First-principles data

formula & space group & method & linear birefringence & refr. index \\
\hline
rhombohedral Na3Cu3P2 & R-3m & r2SCAN, of the electrons alone, at long wavelengths & 1.227 & 3.507 \\